At the r2SCAN+rVV10 level, K₂SeBr₆ (potassium hexabromoselenate(IV)) [Fm3̄m, No. 225] shows a volume of the unit cell (Z = 4) of 1111 Å³.
At the r²SCAN level, YHfNbO6 [P-31c] shows a volume of the unit cell (18 atoms) of 236.6 Å³.
According to r²SCAN, Au₂BaSb₂ [P2₁/m, No. 11] has a volume of the unit cell of 267.3 Å³ and a number of formula units Z of 2.
According to r²SCAN, Cd₁₃Mg₄K₂ [R3m, No. 160] has a volume of the unit cell (hexagonal axes, Z = 3) of 1369 Å³.
According to r²SCAN, La2BeN2 [I4/mmm] has a volume of the unit cell of 164.3 Å³, a number of formula units Z of 2 and a volume per atom of 16.43 Å³.
According to r²SCAN, delafossite ScCuO2 [R-3m] has a volume of the unit cell (hexagonal axes, Z = 3) of 153.9 Å³.
According to PBEsol, Zr6Ti12O [R-3m] has a volume of the unit cell (hexagonal axes, Z = 3) of 1017 Å³.
At the r²SCAN level, Pt₂Ba₂Li [C2/c, No. 15] shows a volume of the unit cell of 519.8 Å³ and a number of formula units Z of 4.
According to PBEsol, hcp aluminium has a volume of the unit cell of 32.62 Å³ and a number of atoms in the cell of 2.
According to SevenNet-0 (machine-learned potential), C15 ScAl2 [Fd-3m] has a volume of the unit cell of 436.8 Å³ and a number of atoms in the cell of 24.
According to r2SCAN+rVV10, GaAlIr₂ [P4/mmm, No. 123] has a volume of the unit cell of 54.30 Å³ and a number of formula units Z of 1.
According to vdW-DF-cx, AgRhW₂ [I4/mmm, No. 139] has a volume of the unit cell (Z = 2) of 120.9 Å³ and a volume per atom of 15.11 Å³.